Computed values

compound, case, functional, remark, transition level ε(3+/2+) measured from the VBM [eV], transition level ε(2+/+) measured from the VBM [eV], transition level ε(+/0) measured from the VBM [eV]
amorphous O60Y40, "Ni_i center, mean over sites", r²SCAN, the same calculation in HSE06 failed its lab check; a learned potential made the glass, 0.41, 1.77, 2.58